First-principles data

orthorhombic TiVIr2 (Cmcm)
functional: r²SCAN
magnetic moment: 0.00 Bohr magnetons per atom

orthorhombic Hf6FeCo (Amm2)
functional: r²SCAN
magnitude of the Fe spin magnetic moment with spin-orbit coupling: 1.58 μ_B
magnitude of the Co spin magnetic moment with spin-orbit coupling: 0.82 μ_B

monoclinic C12H28NiP2Se4 (P21/c), at 1.5 GPa
functional: rVV10
conduction-band effective mass: 2.18 m_0

chalcopyrite AgGaSe2, native Ag interstitial, in the growth that favours it most
functional: r2SCAN with HSE06 band edges
formation energy with the Fermi level at midgap: 1.04 eV

C14H12Cl3N5Os (C2/c)
functional: HSE
calculated Eg: 2.78 eV

tetragonal Ti3FeAs2 (P-4m2)
functional: r²SCAN
maximum sphere-projected spin moment: 2.35 μ_B

tetragonal Ba2ScZn3Sn4 (P-4m2)
functional: r²SCAN
stiffness coefficient c11: 75.8 GPa
stiffness coefficient c12: 36.7 GPa
stiffness coefficient c13: 34.0 GPa
stiffness coefficient c33: 80.6 GPa
stiffness coefficient c44: 37.9 GPa
stiffness coefficient c66: 28.8 GPa

beta-Tl2TeO3
functional: r2SCAN+rVV10 with HSE06 band edges
n-type doping limit below the CBM: 0.67 eV